First-principles data

When C₂HfTa (P4/mmm) is calculated with DFT-PBEsol, the cell volume is 46.05 Å³, the number of formula units Z is 1 and the volume per atom is 11.51 Å³.
We ran r2SCAN+rVV10 on La₅RuSe₄ (I4/m) and found that its unit cell volume (Z = 2) is 566.6 Å³.
When 2H-S₂Ta is calculated with rev-vdW-DF2, the unit cell volume (6 atoms) is 117.0 Å³.
We ran DFT (r2SCAN) on C₄K₉N₁₁ (P1̄) and found that its volume of the unit cell is 462.0 Å³, its number of atoms in the cell is 24 and its volume per atom is 19.25 Å³.
We ran r2SCAN+D3(BJ) on AlBiSe (P2₁/m) and found that its volume of the conventional unit cell (Z = 2) is 179.2 Å³ and its volume per atom is 29.87 Å³.
We ran hybrid DFT (HSE06) on GaGd₇NbO₃₂V₇ (Cm) and found that its cell volume is 1292 Å³ and its number of formula units Z is 2.
We ran r2SCAN+D3(BJ) on fluorite-type BaF₂ and found that its volume of the conventional unit cell is 235.5 Å³ and its number of formula units Z is 4.
When TlGaAlP3 (P3m1) is calculated with r2SCAN+D3(BJ), the conventional cell volume (Z = 1) is 134.1 Å³ and the volume per atom is 22.34 Å³.
We ran DFT-PBE on CoIr₂LaSi₂ (Cmmm) and found that its unit cell volume (Z = 2) is 193.2 Å³.
When RbSnI3 (Cmcm) is calculated with DFT (r2SCAN), the unit cell volume (20 atoms) is 867.2 Å³.
We ran vdW-DF2 on CaF₆Sn (P312) and found that its unit-cell volume (8 atoms) is 127.9 Å³.
We ran WC on NaCl-type OSr and found that its volume of the conventional unit cell is 135.1 Å³ and its number of atoms in the cell is 8.
We ran r2SCAN+rVV10 on Be3Sb2P4 (R3m) and found that its unit-cell volume (hexagonal axes) is 1550 Å³ and its number of atoms in the cell is 81.
When InNb₆Sn (Amm2) is calculated with DFT (r2SCAN), the unit cell volume (16 atoms) is 300.0 Å³.
We ran DFT (r2SCAN) on In₂P₂Sr (R3̄m) and found that its unit-cell volume (hexagonal axes, 15 atoms) is 396.8 Å³.
We ran rev-vdW-DF2 on Ge₄PbSeTe₄ (I4/mmm) and found that its cell volume is 567.5 Å³ and its number of formula units Z is 2.
When C₁₄H₁₂F₁₂I₂N₂ (P1̄) is calculated with rVV10, the unit cell volume is 484.6 Å³ and the number of atoms in the cell is 42.
When CdCl₂ (P3̄m1) is calculated with SevenNet-0+D3(BJ) (machine-learned potential), the unit-cell volume (Z = 1) is 76.99 Å³.
When O₆SeW (P4/mmm) is calculated with DFT-PBE, the volume of the conventional unit cell is 107.9 Å³ and the number of atoms in the cell is 8.
We ran DFT (r2SCAN) on Ba8Mn2O9 (P-4m2) and found that its cell volume V (Z = 1) is 378.7 Å³.
When RuB2 (Pmmn) is calculated with HISS, the volume of the unit cell is 52.31 Å³ and the number of atoms in the cell is 6.
We ran BEEF-vdW on MnSn2 (I4/mcm) and found that its volume of the unit cell is 253.7 Å³, its number of atoms in the cell is 12 and its volume per atom is 21.14 Å³.
When Sr3Ru4Ga4 (I-43m) is calculated with DFT (r2SCAN), the unit-cell volume (22 atoms) is 469.7 Å³.
We ran SevenNet-0 (machine-learned potential) on Sr3SnGe2F18 (Immm) and found that its unit-cell volume (Z = 2) is 953.2 Å³.